C2H7O8P2Yb (P-1, No. 2) was studied in r2SCAN+rVV10, where its average Bader charge of Yb equals 2.29 e, its average Bader charge of H equals 0.38 e, its average Bader charge of C equals -0.37 e, its average Bader charge of P equals 3.64 e and its average Bader charge of O equals -1.44 e.